Computed values

We ran GGA-PBEsol on Mo₆GeSi₂ [P6̄2m] and found that its density ρ is 8.910 g/cm³, its average nearest-neighbor distance is 2.551 Å, its a is 6.964 Å, its c-axis lattice parameter is 3.126 Å and its mean radius of the first coordination shell around the molybdenum site is 2.702 Å.
When Mn5TiO12 [Cmmm] is calculated with HSE06, the maximum local moment m_max is 2.55 μ_B, the net magnetization is 0.00 T and the ferromagnetic stabilization energy relative to the lowest competing magnetic order is -24 meV per magnetic atom.
We ran r²SCAN+rVV10 on Tl₂SrNpSe₄ [P2/m] and found that its electron effective mass along b is 2.4 m0 and its electron effective mass in a direction tilted 2 degrees from the a axis is 2.4 m0.
When KCdZnCl5 [C2/c] is calculated with r²SCAN+rVV10, the electric field gradient Vzz at K is 1.97 ×10²¹ V/m², the EFG asymmetry parameter η at the K site is 0.03, the size of the K NMR quadrupolar coupling CQ is 2.88 MHz, the highest ν_NQR(K) is 1.44 MHz, the electric field gradient Vzz at Cd is -8.94 ×10²¹ V/m² and the EFG asymmetry parameter η at the Cd site is 0.27.